compound, symmetry, method, smallest direct quasiparticle gap from G0W0 on top of HSE06 [eV], "smallest vertical gap relative to the band gap E_g, both from HSE06-based G₀W₀ [eV]"
ordered CdSe0.75S0.25, P-43m, G0W0@HSE06, 2.07, 0.00